Simulation summary

Crystal, Symmetry, Theory, Remark, Net moment [μB/formula unit]
Ir2Co7Ni, P3m1, PBEsol, another spin order may be lower, 12.34
cubic Th3CeO8, I-43m, r2SCAN, -, 0.00
orthorhombic NiPdCuFe, Pmm2, PBEsol, another spin order may be lower, 4.10
triclinic VNCl4, P-1, r2SCAN+D4, -, 0.00
monoclinic WRh2O7, P21/c, r2SCAN+rVV10, -, 0.00
rhombohedral Al2CoB6, R-3m, r2SCAN, not the ground state, 2.23
cubic SnI4, Pa-3, HSE06+D3, -, 0.00
orthorhombic Al2YTiO6, Imm2, PBE+U, another spin order may be lower, 1.0
monoclinic Ta2Sr3O8, C2/c, HSE06, -, 0.00
monoclinic Co2Tb3Ge4, C2/m, r2SCAN, 4f moments left out, 0.00
TaMo2B2, P4/mbm, r2SCAN, -, 0.00
orthorhombic Zn6Mn, Cmmm, PBEsol, another spin order may be lower, 2.60
orthorhombic SmAsTe, Pnma, HSE06+D3, 4f moments left out, 0.00
hexagonal Ta5TmLi, P63/mmc, r2SCAN, 4f moments left out, 0.00
triclinic FeMg3Ca4Si8O24, P1, r2SCAN+U, the magnetic order is undecided, 4.0
cubic Laves phase Co2Sc, -, r2SCAN, -, 2.04
tetragonal Co8Mn4Ge3P, I4/mmm, r2SCAN, -, 21.00
cubic NaCs2SbF6, Fm-3m, rev-vdW-DF2, -, 0.00
tetragonal Ni2YSi2, I4/mmm, r2SCAN+rVV10, -, 0.00
rhombohedral Sn2Co3S2, R-3m, LDA, -, 0.74
hexagonal Nb3CsSb5, P6/mmm, PBE, -, 0.00
hexagonal Cu2NCl, P-6m2, rev-vdW-DF2, another spin order may be lower, 0.75
rhombohedral Ni2PdCo2, R-3m, TM, another spin order may be lower, 5.01
perovskite PdLaO3, -, r2SCANh, -, 0.8